DFT results

Calculations on InAl<sub>3</sub>GaBP<sub>6</sub> (space group Cm) with HSE06 yield an InGa<sub>4</sub>BP<sub>6</sub>–InAl<sub>4</sub>BP<sub>6</sub> mixing energy (Cm endmembers as reference) of 0.862 meV/atom.